[r2SCAN+rVV10 with HSE06 band edges] Cu2InAlTe4 (I-4, No. 82), Sn dopant on an In site, in the growth that favours it most: formation energy ΔE_f with the Fermi level at the center of the bandgap = 0.74 eV
[r2SCAN with HSE06 band edges] K2NiF4-type calcium orthogermanate, Li dopant on a Ca site, in the growth that favours it most: formation energy ΔE_f with the Fermi level at the center of the bandgap = 0.53 eV
[r2SCAN+rVV10 with HSE06 band edges] AgGaSiSe4 (I-4, No. 82), Eu dopant on an Ag site, in the growth that favours it most: formation energy ΔE_f with the Fermi level at the center of the bandgap = 1.78 eV
[r2SCAN+rVV10 with HSE06 band edges] Zn4Te3Se (P-43m), Eu on Zn's site, in the growth that favours it most: formation energy ΔE_f with the Fermi level at the center of the bandgap = 1.86 eV
[r2SCAN with HSE06 band edges] La3GaO6 (Cmc21, No. 36), H in an interstitial position, in the growth that favours it most: formation energy ΔE_f with the Fermi level at the center of the bandgap = 0.60 eV
[r2SCAN+rVV10 with HSE06 band edges] BaAg2SnSeS3 (P1, No. 1), Ba vacancy, in the growth that favours it most: formation energy ΔE_f with the Fermi level at the center of the bandgap = -0.02 eV
[r2SCAN with HSE06 band edges] Al4SnO7 (Pmn21), Cl on O's site, site 4b at 0.15 0.2 0.66, in the growth that favours it most (remark: further charges may be stable): formation energy ΔE_f with the Fermi level at the center of the bandgap = 1.19 eV
[r2SCAN with HSE06 band edges] beta-Al2TiO5 (Cmcm), Mg on Al's site, in the growth that favours it most: formation energy ΔE_f with the Fermi level at the center of the bandgap = 0.72 eV